First-principles data

HfSi2/InGaAs2(001) interface; r²SCAN with HSE06 band edges (remark: this method failed a lab check: a barrier's change between two contacts on one III–V crystal; this method failed a lab check: a barrier's change between two nitrides or other such compounds on Si or Ge); Schottky barrier to the conduction band: -0.15 eV; Schottky barrier to the valence band: 0.67 eV
Au(001) coating on X1 oxyorthosilicate-structured La2SiO5(100); r²SCAN+rVV10 with HSE06 band edges; Schottky barrier to the conduction band: 3.66 eV
RuAl(110) coating on matlockite-structured LaOCl(001); r²SCAN+rVV10 with HSE06 band edges; Schottky barrier to the conduction band: 1.79 eV
Pnma Ni2Ge(001)/Cmcm Ta3N5(001) interface; r²SCAN+rVV10 with HSE06 band edges (remark: this method failed a lab check: a barrier's change between two metals on one substrate); Schottky barrier to the conduction band: 0.36 eV; Schottky barrier to the valence band: 1.87 eV
Au(001) coating on B-type pentoxide-structured Nb2O5(100); r²SCAN+rVV10 with HSE06 band edges; Schottky barrier to the conduction band: 0.36 eV
RhSi on Si(110), with segregated C; r²SCAN with HSE06 band edges (remark: this method failed its lab check); Schottky barrier to the conduction band: 0.64 eV; Schottky barrier to the valence band: 0.48 eV
ScCu2Ga/4H-SiC(000-1) interface; r²SCAN with HSE06 band edges (remark: this method failed its lab check); Schottky barrier to the conduction band: 1.17 eV; Schottky barrier to the valence band: 1.97 eV
P63/mmc Ti2AlC(0001)/P-1 In4Sn3O12(001) interface; r²SCAN+rVV10 with HSE06 band edges (remark: this method failed a lab check: a barrier's change between two metals on one substrate); Schottky barrier to the conduction band: -0.71 eV; Schottky barrier to the valence band: 3.49 eV